r2SCAN+rVV10 gives rhombohedral La3ScSe6 in R-3, #148 a shear modulus of 15 GPa and an elastic modulus of 41 GPa.

r2SCAN predicts that tetragonal FeCu2Al7 in P4/mnc, #128 has a nearest-neighbour Fe–Al distance of 2.42 Å and a nearest-neighbour Cu–Al distance of 2.51 Å.

r2SCAN predicts that orthorhombic ZrVIr in Imma, #74 has an E_f of -0.75 eV atom⁻¹.

Boltzmann equation in the hybrid HSE06 predicts that orthorhombic CsErCdTe3 in Cmcm, #63 (temperature: 300) has a mean phonon thermal conductivity at 300 K from Boltzmann transport with the HSE06 hybrid functional of 0.63 W m-1 K-1, a smallest principal value of the HSE06 BTE lattice thermal conductivity tensor at 300 K of 0.24 W m-1 K-1, a κph anisotropy ratio (max/min, 300 K, HSE06-BTE) of 4.29, a mode-averaged relative phonon linewidth ⟨Γ/ω⟩ (HSE06 + BTE, 300 K) of 2.93 % and a coherence (tunnelling) conductivity normalised to total κL at 300 K (HSE06 + BTE) of 11.27 %.

r2SCAN+rVV10 predicts that amorphous In74Zn26 oxide (remark: a learned potential made the glass) has a glass-limit thermal conductivity at 300 K from Cahill's formula of 0.88 W m-1 K-1, a high-temperature minimum thermal conductivity (Cahill model) of 0.97 W m-1 K-1, a longitudinal sound speed cL of 4.89 km/s and a transverse elastic wave velocity of 2.42 km/s.

PET-OMat-S+D3(BJ) (machine-learned potential) gives tetragonal Mg2CdZnSe4 in P-4m2, #115 a lowest zone-center optical phonon frequency (negative if imaginary) of 38.84 cm^-1, an average κL at 300 K of 5.667 W m-1 K-1, a lattice thermal conductivity κ⊥ (normal to c) at 300 K of 6.485 W m-1 K-1, a lattice thermal conductivity κL along c at 300 K of 4.032 W m-1 K-1 and a κl,avg (300 K, no isotope scattering) of 5.871 W m-1 K-1.

r2SCAN + spin-orbit coupling predicts that hole carriers in rhombohedral cadmium(II) selenide (CdSe) in R3m, #160 (remark: The undoped crystal's own electrons and holes change the coefficient by 10 μV/K or more up to 10¹⁸ per cm³ at 900 K, and the second set's often at heavier doping and lower temperature too. Those values hang on the gap, and on giving electrons and holes the same relaxation time. r2SCAN usually makes a gap too narrow. HSE06 gives these bands a gap of 1.44 eV) has a Seebeck coefficient (1e+18 cm⁻³ doping, 900 K) of 642 uV/K, a Seebeck coefficient (1e+19 cm⁻³ doping, 900 K) of 472 uV/K, a Seebeck coefficient (1e+20 cm⁻³ doping, 900 K) of 279 uV/K and a Seebeck coefficient (1e+21 cm⁻³ doping, 900 K) of 122 uV/K.

r2SCAN gives tetragonal TaIr3In2 in P4/mmm, #123 a volume-normalized absorption cross section of a small nanosphere in water (400–700 nm) of 15 μm²/μm³ and a volume-normalized absorption cross section of a small nanosphere in water (700–1350 nm) of 5.3 μm²/μm³.

r2SCAN gives orthorhombic La4Ge2N in Cmce, #64 a N quadrupolar coupling constant CQ (absolute value) of 1.81 MHz and a highest NQR transition frequency for N of 1.36 MHz.

r2SCAN+rVV10 predicts that a (021)-oriented surface of orthorhombic In2Te in Cmcm, #63 (top layer In, then In and Te) has a WF of 4.13 eV.

r2SCAN gives tetragonal ZrVGa in P4/nmm, #129 (on the lattice of ZrVSi) (remark: without LO-TO splitting) a highest optical phonon frequency at Γ of 294 cm^-1.

r2SCAN+rVV10 gives amorphous Ge0.54Si0.26Ti0.2Ox (remark: a learned potential made the glass; this method failed its lab check; its conductivities tend to be low) an Allen–Feldman thermal conductivity κAF at 300 K of 0.679 W m-1 K-1 and a coefficient of thermal diffusivity at 300 K of 0.365 mm²/s.